DFT results

At the r2SCAN+rVV10 level, monoclinic Tl5Br6 [C2/m] shows a states at Fermi level with spin-orbit coupling of 0.23 per eV per atom.
According to DFT (r2SCAN), SrPdAuIn2 [P4/nmm] has a states at Fermi level with spin-orbit coupling of 0.43 per eV per atom.
At the DFT (r2SCAN) level, orthorhombic Ga2Ti5Te2 [Cmce] shows a states at Fermi level with spin-orbit coupling of 0.43 per eV per atom.
According to DFT (r2SCAN), orthorhombic Pt2Ni [Pnma] has a states at Fermi level with spin-orbit coupling of 0.69 per eV per atom and a cohesive energy with spin-orbit coupling of 5.04 eV/atom.
At the DFT (r2SCAN) level, tetragonal BiNbTi2 [P4/mmm] shows a states at Fermi level with spin-orbit coupling of 0.75 per eV per atom.
At the DFT (r2SCAN) level, hexagonal TlSc2 [P6_3/mmc] shows a states at Fermi level with spin-orbit coupling of 0.42 per eV per atom.
At the DFT (r2SCAN) level, tetragonal PtMg [P4/mmm] shows a states at Fermi level with spin-orbit coupling of 0.21 per eV per atom and a cohesive energy with spin-orbit coupling of 4.30 eV/atom.
According to DFT (r2SCAN), Nb3TeS [P21/m] has a states at Fermi level with spin-orbit coupling of 0.57 per eV per atom.